Computed values

## Ta2W3Mo2 (space group R-3m)
PET-MAD-S 1.6 (machine-learned potential) results
volume of the conventional unit cell (hexagonal axes, Z = 3): 344.2 Å³

## GeLa2S (space group I41/amd)
DFT (r2SCAN) results
unit cell volume: 454.4 Å³
number of atoms in the cell: 16
volume per atom: 28.40 Å³

## BiCu7O12 (space group Im-3)
r2SCAN+U results
volume of the conventional unit cell (Z = 2): 386.4 Å³

## Cl5MgMnRb (space group C2/c)
r2SCAN+U+rVV10 results
unit cell volume: 857.0 Å³
number of atoms in the cell: 32
volume per atom: 26.78 Å³

## ZnSiO3 (zinc metasilicate) (space group Cm)
PBE+D3(BJ) results
volume of the unit cell: 202.9 Å³
number of formula units Z: 4

## Pr2CuO4 (praseodymium cuprate) (space group I4/mmm)
PET-OMat-S (machine-learned potential) results
conventional cell volume: 199.1 Å³
number of formula units Z: 2

## Ta2Te6Ti (space group P-31m)
r2SCAN+rVV10 results
cell volume V (Z = 1): 246.0 Å³
volume per atom: 27.33 Å³

## CrB-type strontium monosilicide (space group Cmcm)
DFT (r2SCAN) results
unit cell volume (Z = 4): 221.4 Å³

## AgCo3 (space group Imm2)
DFT (PBEsol) results
volume of the unit cell (Z = 4): 192.4 Å³
volume per atom: 12.03 Å³

## AgAu2In3O6 (space group C2/m)
r2SCAN+rVV10 results
cell volume V: 349.7 Å³
number of atoms in the cell: 24

## LT-GePtTi
DFT (PBEsol) results
cell volume V (12 atoms): 207.3 Å³

## AlCaGa2 (space group Pnma)
DFT (PBEsol) results
unit cell volume: 330.7 Å³
number of atoms in the cell: 16

## hexagonal barium zirconium selenide
DFT (PBE) results
unit cell volume (10 atoms): 291.5 Å³
volume per atom: 29.15 Å³

## FeMoO7V (space group P-1)
r2SCAN+U results
unit cell volume: 287.8 Å³
number of atoms in the cell: 20

## Pb4SnS5 (space group I4/mmm)
DFT (r2SCAN) results
unit cell volume (Z = 2): 525.2 Å³

## CsGaHg2Se4 (space group I222)
SevenNet-0 (machine-learned potential) results
unit-cell volume: 565.3 Å³
number of atoms in the cell: 16